KOsBeH7 (P21)
functional: r2SCAN
unit cell volume (20 atoms): 226.2 Å³

rhombohedral AgNaSn<sub>2</sub>I<sub>6</sub> (R3)
functional: PBEsol
unit cell volume (hexagonal axes): 1113 Å³
number of atoms in the cell: 30

monoclinic NaTi<sub>2</sub>Ta<sub>2</sub>N<sub>5</sub> (C2/m)
functional: PBEsol
unit-cell volume: 202.2 Å³
number of formula units Z: 2

orthorhombic SnCl<sub>2</sub>·H<sub>2</sub>O (P2<sub>1</sub>2<sub>1</sub>2<sub>1</sub>)
functional: r²SCAN+rVV10
unit cell volume (24 atoms): 420.2 Å³

tetragonal Ti<sub>2</sub>Fe<sub>2</sub>Rh<sub>2</sub>GaAl (P-4m2)
functional: HSE06
unit-cell volume (8 atoms): 103.5 Å³

tetragonal HfZrS<sub>4</sub> (I-4m2)
functional: MACE-MPA-0 (machine-learned potential)
conventional cell volume: 284.8 Å³
number of formula units Z: 2
volume per atom: 23.73 Å³

Li2Zn2AsP (P-4m2)
functional: PBE
unit cell volume: 100.4 Å³
number of atoms in the cell: 6
volume per atom: 16.74 Å³

orthorhombic SrGa<sub>2</sub>Te<sub>4</sub> (Cccm)
functional: r2SCAN
volume of the conventional unit cell: 945.6 Å³
number of formula units Z: 4

tetragonal ScNb<sub>2</sub>Zn (P4/mmm)
functional: PBEsol
unit cell volume: 69.54 Å³
number of atoms in the cell: 4

2H-CuAlO<sub>2</sub> (P6<sub>3</sub>/mmc)
functional: r2SCAN
cell volume (8 atoms): 79.20 Å³

orthorhombic MnRe<sub>5</sub>Cd<sub>2</sub>Ge<sub>4</sub> (Cmmm)
functional: r2SCAN
remark: not the ground state
volume of the conventional unit cell (Z = 2): 428.3 Å³

monoclinic Ba(N<sub>3</sub>)<sub>2</sub> (P2<sub>1</sub>/m)
functional: HSE06
unit cell volume (Z = 2): 231.0 Å³

monoclinic Si (C2/m)
functional: HSE06
unit cell volume (16 atoms): 334.4 Å³

WC-type WN
functional: MACE-MPA-0 (machine-learned potential)
conventional cell volume: 19.68 Å³
number of formula units Z: 1

cubic VRu<sub>3</sub> (Pm-3m)
functional: PBEsol+SOC
unit cell volume (4 atoms): 53.06 Å³
volume per atom: 13.27 Å³

hexagonal GaAl<sub>2</sub>N<sub>3</sub> (P6<sub>3</sub>mc)
functional: PW91
volume of the unit cell (12 atoms): 133.0 Å³